DFT results

Calculations on WMoSe4 (P-6m2) with GFN1-xTB (tight binding) yield a cell volume V of 116.1 Å³, a number of formula units Z of 1 and a volume per atom of 19.35 Å³.
Calculations on potassium monoferrite (KFeO₂) (R3̄m) with r²SCAN+U yield a unit cell volume (hexagonal axes, 12 atoms) of 150.4 Å³.
With r²SCAN, we obtain for Cu₃Te₂ (P2₁/m) a conventional cell volume (Z = 2) of 198.5 Å³ and a volume per atom of 19.85 Å³.
With r²SCAN, we obtain for PtNiRu₂ (P4mm) a unit cell volume of 53.00 Å³ and a number of atoms in the cell of 4.
Calculations on LiBiS2 (Fd-3m) with r²SCAN+rVV10 yield a volume of the unit cell (Z = 16) of 1361 Å³.
With DFT-LDA, we obtain for PtNiGe₂ (Pmn2₁) a volume of the conventional unit cell (8 atoms) of 115.1 Å³.
With HSE, we obtain for AuCrS₂ (P6₃/mmc) a unit cell volume of 155.5 Å³ and a number of atoms in the cell of 8.
Calculations on PbFCl-type CaBrF (P4/nmm) with r²SCAN+rVV10 yield a volume of the unit cell of 118.7 Å³ and a number of atoms in the cell of 6.
With r²SCAN, we obtain for V₅CoSi₂ (P4̄m2) a conventional cell volume of 98.14 Å³ and a number of atoms in the cell of 8.
Calculations on ordered Hf₀.₅Ti₀.₅O₂ (C2/m) with GGA-PBEsol yield a unit-cell volume of 314.7 Å³, a number of atoms in the cell of 24 and a volume per atom of 13.11 Å³.
With vdW-DF3-opt2, we obtain for ordered Ba₀.₁₂₅Ca₀.₈₇₅BrF (Cmm2) a unit-cell volume of 977.3 Å³, a number of atoms in the cell of 48 and a volume per atom of 20.36 Å³.
With PET-MAD-S 1.6 (machine-learned potential), we obtain for ordered ScRh₂Zn₀.₅Cd₀.₅ (P4/mmm) a unit cell volume (8 atoms) of 123.9 Å³.